According to r²SCAN+U, monoclinic SrLa3NiCoO8 (Pm, No. 6) has a valence-band separation E_v1 − E_v2 within the VBM spin channel of 0.31 eV.

At the r²SCAN+rVV10 level, La3MoAs5 (P21/m) (remark: the magnetic order is undecided) shows a net magnetic moment μ of 0.00 μ_B/atom.

According to r²SCAN, tetragonal Ti5Ru3 (P4/mmm, No. 123) has a density ρ of 7.53 g/cm³, an energy above the lowest-energy combination of other phases of 8 meV per atom, an E_coh of 5.93 eV/atom and a total density of states (TDOS) at E_F of 0.65 per eV per atom.

According to HSE06, lutetium on the hafnium site in melt-quenched amorphous O0.6667Hf0.3333 (site-averaged) (remark: this method failed its lab check; a learned potential made the glass) has an acceptor ionization energy (0/−1) of 0.92 eV and an E_CBM - E(0/−1) of 4.69 eV.

According to r²SCAN+rVV10, Na3ThTi2Te6 (C2/m) has an E_above_hull of 28 meV per atom, an E_coh of 4.00 eV/atom, a density ρ of 5.54 g/cm³ and a heat of formation with spin-orbit effects included of -1.108 eV/atom.

At the r²SCAN+rVV10 level, orthorhombic AgNbO(SeO3)2 (Cmcm, No. 63) shows an E_above_hull of 0.0 meV per atom, an E_coh of 4.64 eV/atom and a density ρ of 5.18 g/cm³.

According to r²SCAN+rVV10 with HSE06 band edges, the cadmium vacancy in tetragonal MgCdZn2Se4 (I-42m, No. 121) (remark: further charges may be stable) has a 0–0 transition energy for electron capture starting from charge state -1 of 1.16 eV, a lattice relaxation energy for electron capture by the -1 charge state of 0.51 eV, a mean phonon energy ħω for electron capture at q = -1 of 21 meV, a Huang–Rhys factor (lower bound) for electron capture in the -1 charge state of 24.4, a classical barrier for nonradiative electron capture in the -1 charge state of 0.21 eV and a photoluminescence peak energy for radiative recombination of a conduction-band electron with the defect in charge state -1 of 0.65 eV.

At the r²SCAN with HSE06 band edges level, the sulfur vacancy in tetragonal Cu2InGaS4 (I-4, No. 82) (under the most favorable growth conditions for the defect) shows a defect formation energy at the valence band maximum (q = 0) of 1.35 eV, a defect formation energy at the valence band maximum (q = -1) of 3.09 eV and a defect formation energy at the valence band maximum (q = -2) of 4.85 eV.

At the PBEsol level, trigonal CdHg5S4Te2 (P3m1, No. 156) shows a c44 of 12.03 GPa, a polycrystalline Poisson's ratio ν (Hill average) of 0.374, a polycrystalline longitudinal sound velocity of 3.080 km/s, a v_t (polycrystal) of 1.381 km/s and a Θ_D (elastic) of 152.6 K.

According to r²SCAN, orthorhombic TiNiSi (Pnma, No. 62) has a mean energy for a set of vacant lattice sites of 2.48 eV.

According to r²SCAN+U, triclinic BaCoP2O7 (P-1, No. 2) (T = 600 K) has a lattice thermal conductivity (κ_l) along [100] of 1.6 W/m-K, a κ_L,b of 0.80 W/m-K and a lattice thermal conductivity along the c axis of 1.1 W/m-K.

At the r²SCAN level, tetragonal BaZnIn2Sn (I4mm, No. 107) shows a L* (CIELAB colour) of 82, a CIELAB red-green coordinate a* of 1, a CIE 1976 b* coordinate of -3 and a chroma C* of 3.